r2SCAN+rVV10 predicts that 4H-niobium diselenide has a root-mean-square displacement of Nb along one axis at 298 K of 0.079 Å and a root-mean-square displacement of Se along one axis at 298 K of 0.081 Å.
DFT-r2SCAN gives Ti₄Co₃ (space group R-3, #148) a nearest-neighbour Ti–Co distance of 2.57 Å and a distance between nearest titanium atoms of 2.62 Å.
DFT-r2SCAN predicts that NbMnPt₆ (space group P4/mmm, #123) has a magnitude of CQ(Mn) of 7.86 MHz and a highest NQR transition frequency for Mn of 2.36 MHz.
DFT-r2SCAN predicts that Ca₃PdZn (space group P2₁/m, #11) has an ε2^inter(3 eV) of 4.5 and an ε2^inter(5 eV) of 3.5.
r2SCAN+rVV10 gives C3BiH9 (space group P-1) a formation energy relative to the convex hull of 170 meV atom⁻¹, a cohesive energy Ec of 3.64 eV/atom, a theoretical density of 3.13 g/cc and a spin-orbit-corrected formation energy per atom of -0.038 eV/atom.
DFT-r2SCAN predicts that PrNiSn2 (space group Cmcm) has a volume of 23.0 Å^3/atom.
DFT-PBEsol gives IrPt₅ (space group C2/m, #12) (at 16 GPa) a volume of 14.2 Å^3/atom.
GFN1-xTB (tight binding) predicts that SnPb₄SeTe₄ (space group C2/m, #12) (+1% uniaxial strain along [001]) has a volume of 28.2 Å^3/atom.
DFT-r2SCAN predicts that Nb₄Rh₅In (space group P4/mmm, #123) has an unscreened free-electron (Drude) plasma energy of 6.01 eV, a lowest of the three principal unscreened plasma energies of 5.34 eV, a lowest volume plasmon energy Ep of 12.08 eV, a plasmonic figure of merit −ε′/ε″ at 633 nm of 0.01, an αs (opaque sample) of 36 % and a luminous transmittance of a 10 nm thick film of 15 %.
HSE06+SOC predicts that holes in Sc2SeS2 (space group Immm) has a maximum power factor divided by relaxation time at room temperature of 11 ×10¹⁰ W/(m K² s), a maximum power factor divided by relaxation time at 600 K of 33 ×10¹⁰ W/(m K² s) and a maximum power factor divided by relaxation time at 900 K of 54 ×10¹⁰ W/(m K² s).
DFT-r2SCAN gives wurtzite cadmium sulfide(11-20) (space group P6₃mc, #186) a surface energy of 0.43 J m-2.
r2SCAN+rVV10 predicts that Cs₂CaMgSb₂ (space group P-4m2, #115) has a ΔE(VB1–VB2) of 0.00 eV.
DFT-r2SCAN predicts that La₂(CN₂)₃ (space group C2/m, #12) has a formation energy per atom of -0.92 eV/atom. In experiments on La2(CN2)3 (phase not stated), the formation enthalpy is -229 kcal/mol (298 K).
DFT-r2SCAN predicts that CmCr₂B₆ (space group Immm, #71) has a distance between nearest boron atoms of 1.75 Å, a nearest-neighbour Cr–B distance of 2.11 Å and a closest curium–boron separation of 2.80 Å.
DFT-HSE06 gives CdSiAs₂ (cadmium silicon arsenide) (space group P-4m2, #115) a calculated Eg of 0.31 eV. Experiment gives CdSiAs2 (chalcopyrite, I-42d) a band gap of 1.52 eV (300 K, direct, undoped).
Boltzmann equation in r2SCAN predicts that Gd₃Sc₅O₁₂ (space group Ia-3d, #230) has a r2SCAN Boltzmann-equation mean phonon linewidth relative to frequency at room temperature of 3.79 %.